Hf2GeN [No. 194] was studied in DFT-PBEsol, where its lowest optical-branch frequency at the BZ center (negative for an imaginary mode) equals 62.92 cm-1, its phonon contribution to the basal-plane electrical resistivity at 300 K equals 12.68 μΩ-cm, its phonon contribution to the c-axis resistivity at 300 K equals 29.78 μΩ-cm, its electron-phonon coupling constant λ equals 0.479 and its mean free path of electrons at 300 K equals 7.148 nm.